DFT results

When Ca8Zn2Al (Immm, #71) is calculated with r2SCAN, the C11 is 41.5 GPa, the C12 is 12.0 GPa, the C13 is 24.8 GPa, the C22 is 38.5 GPa, the C23 is 17.1 GPa and the C33 is 33.8 GPa. When La4Pb2O (I4/mmm, #139) (-1.2% [100] uniaxial strain) is calculated with PET-OMat-S (machine-learned potential), the strain-induced change in total energy is 0.916 meV/atom and the uniaxial stress σ (positive in tension) is -0.811 GPa. We ran PET-MAD-S 1.6 (machine-learned potential) on hexagonal titanium diboride ((10-10) plane strained biaxially by +1.2%) and found that its frequency of the lowest Γ-point optical mode (negative values denote imaginary frequencies) is 471.1 cm⁻¹. When CrRh (C2/m, #12) is calculated with r2SCAN, the formation enthalpy is -0.12 eV atom⁻¹.